First-principles data

formula	space group	theory	spin polarization P of the electric current [%]
RbMnP2S7	C2, no. 5	r2SCAN+rVV10	100
TbPuPBr2	P3m1, no. 156	r2SCAN+rVV10	-72
K2Tl2IrO6	C2/m	r²SCAN	-100